When the neutral Y self-interstitial in Y$_2$Ru$_3$CoSi$_4$ (P$\bar{4}$m2) (30 atoms/cell) is calculated with r²SCAN, the density of states within about 0.4 eV of the Fermi level is 0.419 states/eV per atom.